## IrWO₄ in Cmmm, No. 65
DFT-r2SCAN results
unit cell volume (Z = 2): 133.7 Å³

## TiY₂CaP₄ in P2/m, No. 10
DFT-PBEsol results
unit cell volume: 161.6 Å³
number of atoms in the cell: 8
volume per atom: 20.20 Å³

## NiPtCo₂ in Pmmm, No. 47
DFT-r2SCAN results
volume of the unit cell (4 atoms): 48.28 Å³

## BaCa(BO₃)F (barium calcium borate fluoride) in P-62m, No. 189
DFT-r2SCAN results
volume of the unit cell (21 atoms): 308.9 Å³

## PbO (plumbous oxide) in P4/nmm, No. 129
r2SCAN+U results
conventional cell volume (Z = 2): 84.80 Å³

## Pd₂SrSb₂ in P2₁/m, No. 11
DFT-r2SCAN results
cell volume (10 atoms): 234.8 Å³

## HfSeTe in P-3m1, No. 164
rVV10 results
volume of the unit cell (6 atoms): 170.2 Å³

## ZrGeSiN4 in Pm
DFT-PBE results
volume of the unit cell: 188.3 Å³
number of atoms in the cell: 14
volume per atom: 13.45 Å³